Computed values

r2SCAN meta-GGA run on Ti3Nb3Sb2 (Pmm2, orthorhombic) finished: mean Bader basin volume (Ti) = 12.6 Å³, mean Bader basin volume (Nb) = 18.4 Å³, mean Bader basin volume (Sb) = 25.6 Å³